DFT results

crystal & symmetry & theory & result \\
\hline
FrBaSbS4 & P21/m & r2SCAN+rVV10 & electric field gradient (EFG) V_zz at antimony nuclei 2.85 ×10²¹ V/m²; EFG asymmetry parameter η at the Sb site 0.85; Sb NQCC (absolute value) 37.5 MHz; highest NQR transition frequency for Sb 10.2 MHz \\
Cu2Y3Ge3 & No. 63 & r²SCAN & electric field gradient (EFG) V_zz at copper nuclei 1.00 ×10²¹ V/m²; EFG asymmetry parameter η at the Cu site 0.48; Cu NQCC (absolute value) 5.30 MHz; highest NQR transition frequency for Cu 2.75 MHz \\
VPb4Sb3O13 & No. 8 & r2SCAN+U & electric field gradient (EFG) V_zz at vanadium nuclei -6.22 ×10²¹ V/m²; EFG asymmetry parameter η at the V site 1; V NQCC (absolute value) 7.83 MHz; highest NQR transition frequency for V 1.50 MHz \\
CoNi4Zn & P4/mmm & r²SCAN & electric field gradient (EFG) V_zz at cobalt nuclei -0.32 ×10²¹ V/m²; EFG asymmetry parameter η at the Co site 0.00; Co NQCC (absolute value) 3.27 MHz; highest NQR transition frequency for Co 0.700 MHz; electric field gradient (EFG) V_zz at zinc nuclei -2.57 ×10²¹ V/m²; EFG asymmetry parameter η at the Zn site 0.00 \\
C18H16N4O2S & No. 1 & r2SCAN+rVV10 & electric field gradient (EFG) V_zz at sulfur nuclei 15.6 ×10²¹ V/m²; EFG asymmetry parameter η at the S site 0.48; S NQCC (absolute value) 26.2 MHz; highest NQR transition frequency for S 13.6 MHz \\
SnMnTl2Te4 & No. 121 & r2SCAN+rVV10 & electric field gradient (EFG) V_zz at tin nuclei 0.04 ×10²¹ V/m²; EFG asymmetry parameter η at the Sn site 0.00; electric field gradient (EFG) V_zz at tellurium nuclei 43.1 ×10²¹ V/m²; EFG asymmetry parameter η at the Te site 0.09 \\
Sr2Pd3AsP2 & Immm & r²SCAN & electric field gradient (EFG) V_zz at arsenic nuclei 6.00 ×10²¹ V/m²; EFG asymmetry parameter η at the As site 0.03; As NQCC (absolute value) 45.1 MHz; highest NQR transition frequency for As 22.6 MHz \\
PdLaCaSi3 & No. 69 & r²SCAN & electric field gradient (EFG) V_zz at calcium nuclei -0.84 ×10²¹ V/m²; EFG asymmetry parameter η at the Ca site 0.15; Ca NQCC (absolute value) 0.824 MHz; highest NQR transition frequency for Ca 0.176 MHz; electric field gradient (EFG) V_zz at lanthanum nuclei 2.84 ×10²¹ V/m²; EFG asymmetry parameter η at the La site 0.74 \\
C10H12ClF6N4OPPtS & P-1 & r2SCAN+rVV10 & electric field gradient (EFG) V_zz at sulfur nuclei -7.56 ×10²¹ V/m²; EFG asymmetry parameter η at the S site 0.78; S NQCC (absolute value) 12.7 MHz; highest NQR transition frequency for S 6.96 MHz; electric field gradient (EFG) V_zz at chlorine nuclei 22.5 ×10²¹ V/m²; EFG asymmetry parameter η at the Cl site 0.15 \\
InY2LaC & No. 123 & r²SCAN & electric field gradient (EFG) V_zz at lanthanum nuclei -28.4 ×10²¹ V/m²; EFG asymmetry parameter η at the La site 0.00; La NQCC (absolute value) 141 MHz; highest NQR transition frequency for La 30.3 MHz; electric field gradient (EFG) V_zz at yttrium nuclei -22.3 ×10²¹ V/m²; EFG asymmetry parameter η at the Y site 0.05 \\
Tl5Rh2Cl12 & C2/m & r2SCAN+rVV10 & electric field gradient (EFG) V_zz at rhodium nuclei -7.45 ×10²¹ V/m²; EFG asymmetry parameter η at the Rh site 0.14 \\
layered double perovskite CdCs4Sb2Cl12 & - & r2SCAN+rVV10 & electric field gradient (EFG) V_zz at cadmium nuclei -0.72 ×10²¹ V/m²; EFG asymmetry parameter η at the Cd site 0.00; electric field gradient (EFG) V_zz at antimony nuclei -7.56 ×10²¹ V/m²; EFG asymmetry parameter η at the Sb site 0.00; Sb NQCC (absolute value) 99.3 MHz; highest NQR transition frequency for Sb 29.8 MHz \\
C11H13Cl2N3OPt & No. 2 & r2SCAN+rVV10 & electric field gradient (EFG) V_zz at oxygen nuclei -17.6 ×10²¹ V/m²; EFG asymmetry parameter η at the O site 0.20; O NQCC (absolute value) 10.9 MHz; highest NQR transition frequency for O 3.24 MHz \\
Fe2SrTlCl8 & No. 12 & r2SCAN+U+rVV10 & electric field gradient (EFG) V_zz at thallium nuclei -9.90 ×10²¹ V/m²; EFG asymmetry parameter η at the Tl site 0.34; electric field gradient (EFG) V_zz at strontium nuclei -4.52 ×10²¹ V/m²; EFG asymmetry parameter η at the Sr site 0.29; Sr NQCC (absolute value) 33.3 MHz; highest NQR transition frequency for Sr 5.52 MHz \\
AlMg2Sc & No. 47 & r²SCAN & electric field gradient (EFG) V_zz at scandium nuclei 1.45 ×10²¹ V/m²; EFG asymmetry parameter η at the Sc site 0.42; Sc NQCC (absolute value) 7.74 MHz; highest NQR transition frequency for Sc 1.63 MHz; electric field gradient (EFG) V_zz at aluminum nuclei -1.73 ×10²¹ V/m²; EFG asymmetry parameter η at the Al site 0.64 \\
Nb2CaTl2O7 & No. 12 & r2SCAN+rVV10 & electric field gradient (EFG) V_zz at niobium nuclei -9.44 ×10²¹ V/m²; EFG asymmetry parameter η at the Nb site 0.13; Nb NQCC (absolute value) 73.1 MHz; highest NQR transition frequency for Nb 12.2 MHz \\